First-principles data

Crystal, Symmetry, Theory, Remark, Minimum optical phonon frequency ω_min at the Γ point (imaginary modes negative) [cm⁻¹]
tetragonal intermetallic Au2CuAl, I-4m2, EAM (force field), doubtful: it relaxed to a cell whose proportions differ from the given one's by over 8%, 94.75
hexagonal intermetallic Ni3PdIn2, P-6m2, MACE-MPA-0 (machine-learned potential), -, 11.22